Simulation summary

Within DFT (r2SCAN), Sc5Zn2Sb in I4/mcm, No. 140 is found to have a bulk resistivity times mean free path along the axis where the product is largest of 39.3 ×10⁻¹⁶ Ω m².